Computed values

Within PBEsol, Cs4AuH3 (Fmmm) is found to have a unit cell volume of 2227 Å³ and a number of atoms in the cell of 64.
Br$_4$InK$_3$ (I4/mmm, No. 139) was studied in r2SCAN, where its unit-cell volume (16 atoms) equals 578.6 Å³ and its volume per atom equals 36.16 Å³.
S$_3$SeSi$_2$ (C2, No. 5) was studied in PBEsol, where its unit-cell volume (12 atoms) equals 271.8 Å³ and its volume per atom equals 22.65 Å³.
Within r²SCAN+U+rVV10, Br$_4$CoLiRb (P2$_1$/m, No. 11) is found to have a cell volume V (Z = 2) of 417.2 Å³.
BiCuEu (P6$_3$/mmc, No. 194) was studied in r²SCAN+rVV10, where its unit cell volume equals 153.4 Å³, its number of formula units Z equals 2 and its volume per atom equals 25.56 Å³.
CuN$_2$S$_2$Zr$_2$ (P2/m, No. 10) was studied in PBEsol, where its cell volume (Z = 2) equals 211.0 Å³ and its volume per atom equals 15.07 Å³.
Within r²SCAN+rVV10, CaCl$_4$Ge (C2, No. 5) is found to have a unit cell volume of 323.4 Å³ and a number of atoms in the cell of 12.
Within r2SCAN, Al$_{12}$GaZn$_6$ (R$\bar{3}$, No. 148) is found to have a unit cell volume (hexagonal axes, Z = 3) of 890.9 Å³.